First-principles data

According to PBEsol, Sr2GaSbO6 (P4/mbm) has a cell volume of 245.6 Å³, a number of atoms in the cell of 20 and a volume per atom of 12.28 Å³.